r²SCAN+SOC predicts that holes in Y3CuSiS7 [P63] has a thermopower at 900 K for a doping level of 1e+18 cm⁻³ of 730 uV/K, a thermopower at 900 K for a doping level of 1e+19 cm⁻³ of 532 uV/K, a thermopower at 900 K for a doping level of 1e+20 cm⁻³ of 335 uV/K and a thermopower at 900 K for a doping level of 1e+21 cm⁻³ of 145 uV/K.